Computed values

DyCd (space group Pm-3m) | r²SCAN | interband part of Im ε(ω) at a photon energy of 3 eV 11 | interband part of Im ε(ω) at a photon energy of 5 eV 3.7
ErO(SeH) (space group P4/nmm) | r²SCAN+rVV10 (remark: 4f moments left out) | net magnetic moment μ 0.00 Bohr magnetons per atom
Ag₃Au₄Sn₂ (space group P1̄) | r²SCAN | mean imaginary part of the interband dielectric function from 800 to 2500 nm 57
Pr₃Si₂S₈Cl (space group C2/c) | r²SCAN | heat of formation -1.77 eV per atom
ScWN₃ (space group R3c), zirconium replacing scandium (ZrSc) | r²SCAN with HSE06 band edges (remark: further charges may be stable) | trap level Et − Ev (+/0) 2.44 eV | donor ionization energy (+/0) 0.00 eV
SrCaPt2Ga2 (space group P-3m1) | r²SCAN | EFG Vzz (Sr) -5.54 ×10²¹ V/m² | Sr quadrupolar asymmetry parameter ηQ 0.00 | absolute value of the nuclear quadrupole coupling constant of strontium 40.9 MHz | max. NQR freq. (Sr) 6.81 MHz | EFG Vzz (Ca) -1.17 ×10²¹ V/m² | Ca quadrupolar asymmetry parameter ηQ 0.00
zinc-blende GaAs (space group F4̄3m), beryllium–silicon defect pair (BeGa–SiAs) | HSE06 | E_bind for Be_Ga (q = -1) + Si_As (q = -1) + 2 h⁺ -> (Be_Ga–Si_As) (q = 0) (positive = bound) -0.07 eV | E_bind for Be_Ga (q = -1) + Si_As (q = -1) + h⁺ -> (Be_Ga–Si_As) (q = -1) (positive = bound) -0.19 eV | E_bind for Be_Ga (q = -1) + Si_As (q = -1) -> (Be_Ga–Si_As) (q = -2) (positive = bound) -0.58 eV
SrFeCoGe2 (space group I-4m2) | r²SCAN + SOC | m_orb(Fe) for M ∥ [1 1̄ 0] 0.070 μB | m_orb(Co) for M ∥ [1 1̄ 0] 0.067 μB | μ_orb of Co (spins ∥ c) 0.078 μB
Pd6Se (space group R-3m), -1% uniaxial strain along [1-100] | r²SCAN | volume per atom 15.4 A^3/atom
Ag2GeTeO6 (space group P-31c), at 300 K | r²SCAN | cubic force at classical thermal amplitudes (% of harmonic) 14 | percentage share of four-phonon interactions in the scattering of heat-conducting phonons 10 | coherence contribution to lattice thermal conductivity in percent 15
Ag2S3 (space group Fdd2) | r²SCAN + SOC (remark: The undoped crystal's own electrons and holes change the coefficient by 10 μV/K or more up to 10¹⁸ per cm³ at 900 K, and the second set's often at heavier doping and lower temperature too. Those values hang on the gap, and on giving electrons and holes the same relaxation time. r2SCAN usually makes a gap too narrow. HSE06 gives these bands a gap of 1.71 eV) | intrinsic thermopower at 600 K 127 μV/K | intrinsic thermopower at 900 K 143 μV/K
Ag₃ScGa₂Se₆ (space group I4̄) | r²SCAN | heat of formation -0.74 eV per atom